When CsGaH3 [No. 164] is calculated with r²SCAN, the mass per unit volume is 3.15 g/cm^3 and the E_coh per atom is 2.37 eV per atom.

We ran HSE06 on HfZr2C3 [P3m1] (+1.6% biaxial strain in the (0001) plane) and found that its calculated E_gap is 0.9 eV.

When a complex of a substitutional carbon impurity at the silicon site and the oxygen self-interstitial in α-quartz silica [No. 154] is calculated with r²SCAN (remark: the host may rearrange around C_Si–O_i(+2)), the E_bind (energy released on pairing) for (C_Si-O_i)^{+2} from C_Si^{+1} + O_i^{+1} is 1.53 eV.

When electrons in ZrOsSi [Pnma] is calculated with HSE06 + spin-orbit coupling, the (PF/τ)_max (300 K) is 33 ×10¹⁰ W/(m K² s), the (PF/τ)_max (600 K) is 73 ×10¹⁰ W/(m K² s) and the (PF/τ)_max (900 K) is 89 ×10¹⁰ W/(m K² s).

We ran r²SCAN on Ca4HgCdPb2 [R-3m] and found that its first-neighbor distance r(Ca–Hg) is 3.30 Å, its first-neighbor distance r(Ca–Pb) is 3.32 Å and its first-neighbor distance r(Ca–Cd) is 3.35 Å.

When Br6K3Np [No. 14] is calculated with r²SCAN+U, the Np spin moment magnitude (with SOC) is 3.65 Bohr magnetons and the net spin moment with SOC is 3.88 μB per formula unit.

When GdLiPt4 [No. 216] is calculated with r²SCAN, the N_5d(E_F) of Gd in states/(eV·Gd atom) is 0.75, the N_4f(E_F) of Gd in states/(eV·Gd atom) is 0.034 and the N_5d(E_F) of Pt in states/(eV·Pt atom) is 0.62.

When hexagonal LaZn5 (10-10)/orthorhombic SrBi2Ta2O9 (110) is calculated with r²SCAN+rVV10 (remark: this method failed a lab check: work of separation), the work of separation per unit area is 2.37 J/m².

We ran r²SCAN on a (001)-oriented AgAl5Fe4 surface [No. 123] (terminated by Ag over Al) and found that its workfunction is 4.5 eV.

We ran r²SCAN on glaserite-type tripotassium sodium diselenate [No. 164] and found that its average Bader volume of K is 19.2 Å^3, its average Bader volume of Na is 8.1 Å^3, its average Bader volume of Se is 8.1 Å^3 and its average Bader volume of O is 17.4 Å^3.

We ran r²SCAN on a neutral rubidium vacancy defect in LaRbS2 [No. 166] (28-atom simulation cell, with respect to the elemental phases) and found that its formation energy is 4.0 eV.

We ran r²SCAN on TiVW2 [No. 71] and found that its width of the photon-energy range with hyperbolic dispersion is 0.00 eV and its interband ε_2 averaged over 800–2500 nm is 46.

When PN2Cl5 [P1] (at 1.5 GPa) is calculated with HSE06+D3, the longest N–neighbour distance in the first coordination sphere is 1.102 Å and the relative volume change is -17.95 %.

When AsLu2Te [No. 166] (wavelength: 633, thickness: 10) is calculated with r²SCAN, the b* component in CIE L*a*b* color space is -4, the C*_ab is 5, the solar absorptance of a flat surface is 60 %, the visible light transmission (VLT) at 10 nm film thickness is 55 %, the bandwidth of hyperbolic dispersion is 0.44 eV and the polarised reflectance contrast ΔR at 633 nm is 5 points.

We ran r²SCAN on Ce3GaMnS7 [No. 173] and found that its volume per atom is 22 Å³ per atom.

When Cu2HfZn2 [No. 59] is calculated with r²SCAN, the unscreened Drude plasma frequency ħω_p is 5.14 eV, the unscreened plasma energy (minimum over polarisation directions) is 3.68 eV, the lowest plasmon frequency is 14.28 eV, the LSPR quality factor −ε′/ε″ (λ = 633 nm) is 0.62, the α_s (opaque sample) is 37 % and the T_vis of a 10 nm film is 37 %.